Simulation summary

Crystal & Symmetry & System & Theory & Result \\
\hline
In4P3As & I-42m & - & PET-OMAD-S (machine-learned potential) & G$_{VRH}$ 30.13 GPa; isotropic Young's modulus in the Voigt–Reuss–Hill (VRH) scheme 77.78 GPa; single-crystal elastic constant C11 87.52 GPa; single-crystal elastic constant C12 49.20 GPa; single-crystal elastic constant C13 49.05 GPa; single-crystal elastic constant C33 87.63 GPa \\
BaNbO$_2$N & Pmma & - & hybrid DFT (HSE06) & formation energy -2.33 eV/atom \\
In$_3$Ga$_2$As$_3$Sb$_2$ & Cm & neutral As-on-In antisite (next to 1 As and 3 Sb), 30-atom supercell, elemental reference states & DFT (r2SCAN) & E$_f$ 1.38 eV \\
RbCaIrH$_6$ & P6$_3$mc & - & DFT (r2SCAN) & formation energy -0.56 eV/atom \\